Q: What does Stillinger-Weber (force field) give for S4Se3TeZn8 [P3m1]?
A: The unit cell volume is 355.3 Å³ and the number of atoms in the cell is 16.

Task: estimate the r²SCAN result for Cl4Cs3Tl [Pm-3m].
Answer: volume of the conventional unit cell 324.6 Å³ and number of atoms in the cell 8

Q: What does rev-vdW-DF2 give for MoNbSe3Te [P3m1]?
A: The unit-cell volume is 137.4 Å³ and the number of atoms in the cell is 6.

Q: What does HSE06 give for C2HfMo [P63/mmc]?
A: The cell volume V is 88.32 Å³ and the number of atoms in the cell is 8.

Task: estimate the r2SCANh result for As24BeHfMg15P8Si15 [P1].
Answer: conventional cell volume 1445 Å³, number of formula units Z 1 and volume per atom 22.58 Å³

Q: What does r²SCAN give for KNa2POS3 [Cm]?
A: The unit cell volume is 351.6 Å³ and the number of formula units Z is 2.

Task: estimate the HSE06 result for Ta2W2Cu [I4/mmm].
Answer: conventional cell volume (10 atoms) 159.9 Å³

Task: estimate the SevenNet-0 (machine-learned potential) result for LiCuHfBr6 [R3].
Answer: unit cell volume (hexagonal axes, 27 atoms) 852.1 Å³